Computed values

1. Dy3Mn3Ga2Si (space group P-62m): r2SCAN number of electrons in occupied 5d states per Dy atom 2.2, occupied Dy 5d band center relative to the Fermi level -2.06 eV, number of electrons in occupied 3d states per Mn atom 5.5, occupied Mn 3d band center relative to the Fermi level -3.25 eV, number of electrons in occupied 4s states per Ga atom 1.2, occupied Ga 4s band center relative to the Fermi level -6.38 eV